Computed values

Compound; Symmetry; System; Theory; Result; observed
Fe4Pt5Cu; No. 123; -; DFT (r2SCAN); calculated SOC-corrected band gap 0.00 eV; -
ZnGeAs0.5P1.5; I-42d; random alloy; hybrid DFT (HSE06); "calculated SOC-corrected band gap 1.75 eV; calculated Eg^dir 1.94 eV; calculated band-gap bowing 0.22 eV"; -
ZrTaCo2; No. 38; -; DFT (r2SCAN); calculated SOC-corrected band gap 0.00 eV; -
HfNbSb; No. 139; -; DFT (r2SCAN); calculated SOC-corrected band gap 0.00 eV; -
UFeSi; Pnma; -; DFT (r2SCAN); calculated SOC-corrected band gap 0.00 eV; -
ScHf2ZrAs4; No. 10; -; DFT (r2SCAN); calculated SOC-corrected band gap 0.00 eV; -
Gd16MnSi7O40; No. 1; -; hybrid DFT (HSE06); calculated SOC-corrected band gap 2.93 eV; -
LaSbTe; No. 62; -; r2SCAN+rVV10; calculated SOC-corrected band gap 0.00 eV; -
Au2CuGa; No. 38; -; DFT (r2SCAN); calculated SOC-corrected band gap 0.00 eV; -
ScTaFeCo; No. 216; -; DFT (r2SCAN); calculated SOC-corrected band gap 0.00 eV; -
CaAu3Ge2; No. 12; -; DFT (r2SCAN); calculated SOC-corrected band gap 0.00 eV; -
AcRhRuO6; No. 149; -; DFT (r2SCAN); calculated SOC-corrected band gap 0.00 eV; -
Ca4Ti4GeSi3O20; P1; -; hybrid DFT (HSE06); calculated SOC-corrected band gap 4.60 eV; -
Ba16AgAl6NbSb8S40; Cm; -; HSEsol; "calculated SOC-corrected band gap 1.69 eV; calculated density 4.20 g/cm3; decomposition energy (negative if stable) 25 meV per atom"; -
Ca5Al2Sb; No. 140; -; DFT (r2SCAN); calculated SOC-corrected band gap 0.00 eV; -
Au4GaBi; C2/m; -; DFT (r2SCAN); calculated SOC-corrected band gap 0.00 eV; -
SrAu3Sb2; No. 2; -; r2SCAN+rVV10; calculated SOC-corrected band gap 0.00 eV; -
Ni2Te; No. 164; -; r2SCAN+rVV10; calculated SOC-corrected band gap 0.00 eV; -
Yb; P63/mmc; -; DFT (r2SCAN); calculated SOC-corrected band gap 0.00 eV; Yb (Fm-3m): band gap 0 eV (a metal, no gap)
YPd8Au2; C2/m; -; DFT (r2SCAN); calculated SOC-corrected band gap 0.00 eV; -
RhPdPt4; No. 70; -; DFT (r2SCAN); calculated SOC-corrected band gap 0.00 eV; -
PbCl3F4; No. 2; -; r2SCAN+rVV10; calculated SOC-corrected band gap 0.00 eV; -
Ta3W5; No. 123; -; DFT (r2SCAN); calculated SOC-corrected band gap 0.00 eV; -
Ni3Pt2Cu; C2/m; -; DFT (r2SCAN); calculated SOC-corrected band gap 0.00 eV; -
NbCoAu; No. 107; -; DFT (r2SCAN); calculated SOC-corrected band gap 0.00 eV; -
PbCoRuO6; No. 149; -; r2SCAN+U; calculated SOC-corrected band gap 0.00 eV; -
CaMgAu2Al2; P-3m1; -; DFT (r2SCAN); calculated SOC-corrected band gap 0.00 eV; -
VWPd4; P4/mmm; -; DFT (r2SCAN); calculated SOC-corrected band gap 0.00 eV; -
Sn2BiAs; No. 166; -; r2SCAN+rVV10; calculated SOC-corrected band gap 0.00 eV; -
Sr2InSnSe5; No. 36; -; hybrid DFT (HSE06); calculated SOC-corrected band gap 0.00 eV; -
ZrRhPt6; No. 123; -; DFT (r2SCAN); calculated SOC-corrected band gap 0.00 eV; -
LaEuPt2; No. 38; -; DFT (r2SCAN); calculated SOC-corrected band gap 0.00 eV; -